r²SCAN predicts that strontium chlorovanadate (P6$_3$/m, hexagonal) has a static k value of 10.8.

r²SCAN and r²SCAN+rVV10 predicts that Na$_2$HPO$_3$·5H$_2$O (Pmn2$_1$, orthorhombic) has a static k value of 4.4.

r²SCAN and r²SCAN+rVV10 predicts that Pd$_3$V$_2$S$_8$ (P$\bar{3}$m1, trigonal) has a static k value of 9.3.

r²SCAN gives Ba$_3$B$_2$Sn$_3$O$_{12}$ (P$\bar{6}$2m, hexagonal) a static k value of 13.1.

r²SCAN gives ordered Ga$_{0.4}$Al$_{0.6}$P$_{0.6}$As$_{0.4}$ (R3m, rhombohedral) (-1% biaxial strain in the (0001) plane) a static k value of 10.6.

r²SCAN+U and HSE06 predicts that BaVF$_5$ (P2$_1$2$_1$2$_1$, orthorhombic) has a static k value of 9.1.

r²SCAN and PBEsol+U predicts that Ba3V2O3S4 (P63) has a static k value of 13.5.

r²SCAN+U and HSE06 predicts that Ca2MnWO6 (P21/c) has a static k value of 25.2.

GGA-PBEsol predicts that ordered Mg$_{0.5}$Zn$_{0.5}$S$_{0.25}$Se$_{0.75}$ (Pmm2, orthorhombic) has a static k value of 8.6.

r²SCAN+D3(BJ) gives Sc$_3$YO$_6$ (R$\bar{3}$, rhombohedral) a static k value of 16.6.

r²SCAN and r²SCAN+rVV10 predicts that Lu2CCl2 (R-3m) has a static k value of 21.0.

r²SCAN gives Ti$_3$Ni$_4$Bi$_2$Sb$_2$ (I$\bar{4}$2m, tetragonal) a static k value of 26.8.

GGA-PBEsol gives SrH$_2$SnO$_2$BrCl (Cm, monoclinic) a static k value of 14.7.

r²SCAN and r²SCAN+rVV10 predicts that Ba2MgHfS5 (Cmc21) has a static k value of 24.4.

r²SCAN+U and HSE06 predicts that ordered SrW$_{0.5}$Mo$_{0.5}$O$_3$ (P2$_1$/c, monoclinic) has a static k value of 19.3.

r²SCAN predicts that Ca$_4$DyO(BO$_3$)$_3$ (Cm, monoclinic) has a static k value of 10.2.